{"formula": "Ta2NbRh", "sg": "Fm-3m, no. 225", "case": "(331) surface plane", "xc": "r2SCAN meta-GGA", "vacuum work function [eV]": 4.31}
{"formula": "Ca2MnI6", "case": "Ag substituting for Mn in a sheet, 1 in 4", "xc": "r2SCAN+rVV10", "vacuum work function [eV]": 6.39}
{"formula": "Y3Co8Sn4", "sg": "P63mc", "case": "(10-10) surface", "xc": "r2SCAN meta-GGA", "vacuum work function [eV]": 2.99}
{"formula": "TmFe2Si2", "sg": "I4/mmm, no. 139", "case": "(001) surface plane, terminated by Si over 2 Fe", "xc": "r2SCAN meta-GGA", "vacuum work function [eV]": 4.62}
{"formula": "YRuRhSn", "sg": "F-43m, no. 216", "case": "(110) surface plane, 9.2 Å thick layer", "xc": "DFT-LDA", "vacuum work function [eV]": 3.76}
{"formula": "Sc3CuZn3Si2", "sg": "P-62m, no. 189", "case": "(10-10) surface plane, 16.6 Å thick layer", "xc": "HSE06 hybrid DFT", "vacuum work function [eV]": 3.44}
{"formula": "LaIrPtAl2", "sg": "P4/nmm, no. 129", "case": "(001) surface plane, terminated by half a layer of La over Pt", "xc": "r2SCAN meta-GGA", "vacuum work function [eV]": 2.31}
{"formula": "NbCr2C2", "sg": "Cmcm, no. 63", "case": "(130) surface plane", "xc": "r2SCAN meta-GGA", "vacuum work function [eV]": 3.98}